Calculated properties

We ran r2SCAN+rVV10 on a random alloy of Bi4Ge0.7Sn0.3Te7 [P-3m1] and found that its average first-neighbour Ge–Te interatomic distance is 3.02 Å and its average first-neighbour Sn–Te interatomic distance is 3.12 Å.